First-principles data

| Formula | Symmetry | System | Method | Magnetic moment [μB per atom] |
|---|---|---|---|---|
| tetragonal Mg14NiAlO16 | No. 123 | - | r²SCAN+U | 0.00 |
| zircon-type CeVO4 | - | - | revPBE | 0.17 |
| triclinic CuMgTi2O6 | No. 2 | - | r²SCAN+U | 0.00 |
| orthorhombic CsErCdTe3 | No. 63 | uniaxial strain ∥ [001]: +1.5%, transverse dimensions constant | DFT (PBEsol) | 0.45 |
| hexagonal Sc5MgSn3 | No. 193 | - | DFT (r2SCAN) | 0.30 |
| orthorhombic La2Fe4AsPN2 | No. 38 | - | hybrid DFT (HSE06) | 1.39 |
| orthorhombic Ba3Mo2As4 | No. 62 | - | DFT (r2SCAN) | 0.00 |
| YPt3Cu6Au3 | Imm2 | - | DFT (r2SCAN) | 0.00 |
| Sr2CoO4 | P21/c | - | DFT (r2SCAN) | 0.00 |
| orthorhombic MgFe2F6 | No. 58 | - | r²SCAN+U | 0.00 |
| rhombohedral VSe2 | No. 160 | - | r²SCAN+rVV10 | 0.00 |
| tetragonal LaGdV2O8 | No. 119 | - | DFT (r2SCAN) | 0.58 |